Simulation summary

amorphous Hf0.6Sc0.4O1.8 gate dielectric on 4H-SiC | r2SCAN with hybrid band edges (remark: a learned potential made the glass) | VBO (barrier for holes): 2.286 eV
orthorhombic Sr2CaSe3 [Immm, orthorhombic] | r2SCAN+rVV10 | effective hole mass parallel to b: 0.75 mₑ | hole effective mass along a: 0.82 mₑ | c-axis hole effective mass: 0.83 mₑ
baddeleyite-type hafnium dioxide, barium–calcium defect pair (Ba_Hf–Ca_Hf) | HSE06 hybrid DFT | Eb (energy cost of separating the pair) for EF at midgap: -0.54 eV | Eb (energy cost of separating the pair) for EF at the CBM: -0.54 eV
triclinic RbNpI4 [P-1, triclinic] | r2SCAN+rVV10 shifted to the HSE06 gap | refractive index n (λ → ∞): 1.91 | optical dielectric constant: 3.66 | real part of the complex refractive index at 589 nm: 1.99 | birefringence Δn at long wavelengths: 0.100 | optical birefringence at 589 nm: 0.154 | Abbe coefficient: 12
orthorhombic MgAu14Ge [Amm2, orthorhombic] | r2SCAN meta-GGA | 5d-projected local density of states at the Fermi level per eV per gold atom: 0.10 | 4s-projected local density of states at the Fermi level per eV per germanium atom: 0.11 | 4p-projected local density of states at the Fermi level per eV per germanium atom: 0.59
Mn5(SO4)(OH)8 [P-1] | r2SCAN+U | volume: 10.0 Å^3/atom
orthorhombic ScCuGa2 [Cmcm, orthorhombic] | r2SCAN meta-GGA | electrical resistivity at 300 K: 23.0 μΩ-cm
L12 Pd3Sn [Pm-3m] | PET-OMAD-S (machine-learned potential) | wavenumber of the lowest-lying optical phonon at the Brillouin zone centre (negative if imaginary): 114.2 1/cm
MgScRhZn [F-43m], (110) surface, 6.8 Å film | BEEF-vdW | vacuum work function: 4.02 eV
SrYb2SbBr3 [P4/mmm] | r2SCAN+rVV10 | mean net atomic charge of Sr from Bader analysis: 1.47 e | mean net atomic charge of Yb from Bader analysis: 1.47 e | mean net atomic charge of Sb from Bader analysis: -1.90 e | mean net atomic charge of Br from Bader analysis: -0.83 e
monoclinic Mg2ScPd2 [C2/m, monoclinic], -0.8% uniaxial strain along [001] | GGA-PBEsol | volume: 17.2 Å^3/atom
rhombohedral ordered SnS0.2Te0.8 [R3m, rhombohedral], +3% biaxial strain in the (11-20) plane, other dimensions held | GGA-PBEsol | strain-induced change in total energy: 12.95 meV atom⁻¹ | average in-plane stress (tensile positive): 2.202 GPa